Computed values

Q: What does SevenNet-l3i5+D3(BJ) (machine-learned potential) give for orthorhombic Br3F (Cmc2_1, no. 36)?
A: The conventional cell volume is 412.6 Å³, the number of atoms in the cell is 16 and the volume per atom is 25.79 Å³.

Task: estimate the HSE12s+SOC result for monoclinic SrHfV2O8 (C2/m, no. 12).
Answer: unit cell volume 368.1 Å³, number of formula units Z 2 and volume per atom 15.34 Å³

Task: estimate the r2SCAN+rVV10 result for tetragonal Tl4GeTe3 (I4/mcm, no. 140).
Answer: unit-cell volume 972.8 Å³, number of atoms in the cell 32 and volume per atom 30.40 Å³

Q: What does DFT (r2SCAN) give for cubic Ba2Sr6Au (Fm-3m, no. 225)?
A: The cell volume V (Z = 4) is 1957 Å³.